First-principles data

formula & space group & system & functional & remark & result \\
\hline
ordered Sr$_{0.5}$Ca$_{1.5}$Ge & Pmc2$_{1}$ & missing Ge atom (v$_\text{Ge}$), site 2a at 0 0.36 0.76, in the growth that favours it most & r2SCAN with HSE06 band edges & further charges may be stable & formation energy with Fermi level at valence band top (charge +4) 0.54 eV; formation energy with Fermi level at valence band top (charge +3) -0.02 eV; formation energy with Fermi level at valence band top (charge +2) -0.29 eV; formation energy with Fermi level at valence band top (charge +1) 0.20 eV; formation energy with Fermi level at valence band top (charge 0) 1.00 eV \\
CaCeEuYBi2Au2O12 & P1 & (001) surface & DFT-PBEsol & - & surface energy 0.74 J/m2 \\
Ca$_{2}$Pt$_{4}$Ga$_{3}$Sb & P$\bar{4}$m2 & - & DFT-r2SCAN & - & interband ε2 (0.5 eV) 54; interband ε2 (0.75 eV) 44; interband ε2 (1 eV) 41; interband ε2 (1.25 eV) 35; interband ε2 (1.5 eV) 31; interband ε2 (2 eV) 15 \\
Y$_{8}$CO$_{4}$N$_{3}$ & R$\bar{3}$m & - & DFT-r2SCAN & - & bulk modulus 158 GPa \\
CsCuRhF$_{6}$ & Imma & - & DFT-r2SCAN & - & distance to the next valence band of its spin 0.32 eV \\
Ag$_{2}$MnF$_{6}$ & P4$_{2}$/mnm & - & r2SCAN+U shifted to the HSE06 gap & - & refractive index at long wavelengths 1.93; electronic permittivity 3.72; refractive index at 589 nm 2.18; birefringence at long wavelengths 0.103; birefringence at 589 nm 0.225; onset of direct absorption at 1 per μm 2.75 eV \\
InSn$_{5}$ & P$\bar{1}$ & - & DFT-r2SCAN & - & bulk modulus 51 GPa \\
AsTeCl & F-43m & - & r2SCAN+rVV10 & - & volume 27.9 Å³/atom \\
Fr2AgSbCl6 & Fm-3m & - & r2SCAN+rVV10 & - & mean Bader charge (Fr) 0.89 e; mean Bader charge (Ag) 0.65 e; mean Bader charge (Sb) 1.66 e; mean Bader charge (Cl) -0.68 e \\
Mg2GeSe4 & I-42m & - & r2SCAN+rVV10 & - & bulk over shear modulus 2.58; longitudinal sound speed 3.56 km/s; transverse sound speed 1.80 km/s; mean sound speed 2.02 km/s; Debye temperature 200 K; minimum lattice thermal conductivity 0.44 W/(m K) \\
WCu$_{7}$ & Fm$\bar{3}$m & - & MACE-MPA-0 (machine-learned potential) & - & volume 12.6 Å³/atom \\
a-B$_{77}$N$_{23}$ (ρ = 2.169 g/cm³) & - & - & r2SCAN+rVV10 & a learned potential made the glass & Young's modulus 228.124 GPa; mean coordination 4.343; mean bond length 1.674 Å; formation energy -0.233 eV/atom; pressure -2.314 GPa \\
KCoVCl$_{6}$ & C2 & - & r2SCAN+U+rVV10 & - & hole mass (at 14° from [10−1]) 5.0 m_e; hole mass (at 10° from [101]) 7.6 m_e; hole mass (along b) 8.3 m_e \\
SrCaPd$_{2}$Al$_{4}$ & Amm2 & - & DFT-r2SCAN & - & unscreened plasma energy of free electrons 4.61 eV; least unscreened plasma energy over polarisations 3.80 eV; lowest plasmon 12.82 eV; plasmonic quality −ε1/ε2 at 633 nm 0.47; sunlight absorbed by an opaque piece 39 %; daylight through a 10 nm film 41 % \\
Mg4PdPt & C2/m & - & DFT-r2SCAN & - & resistivity times mean free path along worst axis 12.0 ×10⁻¹⁶ Ω m² \\
Tl$_{4}$H$_{2}$SeSBr$_{2}$ & Pm & - & DFT (LDA) & - & formation energy -0.58 eV/atom \\
Zr6MoAg & C2/m & (100) surface, 11.6 Å film & r2SCAN+SOC & doubtful: it includes the strain energy of another functional's geometry & surface energy 1.62 J/m2 \\
MgSb & Pbca & at 300 K & r2SCAN+rVV10 & - & median free path (heat carriers) 65 nm; median speed (heat carriers) 1.8 km/s; median lifetime (heat carriers) 33 ps \\
KTlTi$_{2}$V$_{2}$O$_{10}$ & Pna2$_{1}$ & - & r2SCAN+U & - & bulk modulus 54 GPa \\
suredaite (PbSnS$_{3}$) & - & - & r2SCAN+rVV10 & - & mean on site force constant (Pb) 65 N/m; mean on site force constant (Sn) 168 N/m; mean on site force constant (S) 109 N/m \\
LiV$_{3}$O$_{6}$ & P1 & - & r2SCAN+U shifted to the HSE06 gap & - & refractive index at 589 nm (at 20° from b) 2.55; refractive index at 589 nm (at 60° from c) 2.76; refractive index at 589 nm (at 29° from a) 3.21 \\
BaMgGaGe$_{2}$ & I$\bar{4}$m2 & - & DFT-r2SCAN & - & electrons per atom (filled shells, Ba 5p) 6.0; band centre from the Fermi level (filled shells, Ba 5p) -13.70 eV; electrons per atom (filled shells, Ga 4s) 1.2; band centre from the Fermi level (filled shells, Ga 4s) -6.59 eV; electrons per atom (filled shells, Ga 4p) 2.3; band centre from the Fermi level (filled shells, Ga 4p) -3.70 eV \\
zircon-type scandium vanadate & I4$_{1}$/amd & missing O atom (Va$_\text{O}$), in the growth that favours it most & r2SCAN with HSE06 band edges & further charges may be stable & formation energy with Fermi level at valence band top (charge +1) -0.61 eV; formation energy with Fermi level at valence band top (charge 0) 2.93 eV \\
CuFeCr$_{4}$Se$_{8}$ & F$\bar{4}$3m & - & DFT-r2SCAN & - & electrons per atom (filled shells, Cu 3d) 9.7; band centre from the valence band top (filled shells, Cu 3d) -2.07 eV; electrons per atom (filled shells, Fe 3d) 6.2; band centre from the valence band top (filled shells, Fe 3d) -4.35 eV; electrons per atom (filled shells, Cr 3d) 4.7; band centre from the valence band top (filled shells, Cr 3d) -2.43 eV \\